Formula; Space group; Theory; Absorption of a small sphere in water (400 to 700 nm) [μm²/μm³]; Absorption of a small sphere in water (700 to 1350 nm) [μm²/μm³]
Y3IrCu2Al3; P-62m; r²SCAN; 19; 8.6
Zr2RuGe2; C2/m, monoclinic; r²SCAN; 12; 4.9
TbPt2Ge2; P4/nmm, tetragonal; r²SCAN; 21; 6.5
Ag2InGeS4; I-4; r²SCAN; 6.9; 2.7
CaSc3Ru2; P4/mmm, tetragonal; r²SCAN; 20; 6.2
SrPd4GaSn2; R-3m, rhombohedral; r²SCAN; 29; 4.3
NbRu2Ir; P4/mmm, tetragonal; r²SCAN; 6.6; 4.0
PtSbSe; P3m1, trigonal; r²SCAN; 12; 4.7
Y4CTe2Se; P2/m, monoclinic; r²SCAN; 13; 9.3
Au3Ga2Bi2; C2/m, monoclinic; r²SCAN; 14; 3.6
Sn4AsTe2S; P2/m, monoclinic; r2SCAN+rVV10; 8.6; 2.0
Ba4PI3; Cmmm, orthorhombic; r2SCAN+rVV10; 9.6; 31
Ta2NiIr; I4/mmm, tetragonal; r²SCAN; 12; 4.3
Pt3Bi2Te2; C2/m; r²SCAN; 17; 4.0
NbRh3; P6_3/mmc, hexagonal; r²SCAN; 5.3; 3.7
CaAuIn2; Cmcm, orthorhombic; r²SCAN; 13; 5.6